DFT results

According to GGA-PBEsol, HgAg2GeSe4 [I-42m] has a mean atomic volume of 26 Å^3/atom.

At the r2SCAN+rVV10 level, hexagonal perovskite Ba5Nb4O15(0001) with a cubic RuAl(100) overlayer (remark: this method failed a lab check: work of separation) shows a work of separation of 1.25 J/m^2.

According to r2SCAN+rVV10, BiTeO3I [P2_1/c] has a Bi 6s PDOS per atom integrated over occupied states of 1.9, an occupied Bi 6s band center relative to the valence band maximum of -8.87 eV, a Bi 6p PDOS per atom integrated over occupied states of 1.5, an occupied Bi 6p band center relative to the valence band maximum of -4.13 eV, a Te 5s PDOS per atom integrated over occupied states of 1.4 and an occupied Te 5s band center relative to the valence band maximum of -8.84 eV.

According to r²SCAN, intermetallic Sc2CoIr [P4/mmm] has an unsigned on-site spin magnetic moment (Co, w/ SOC) of 1.32 μB.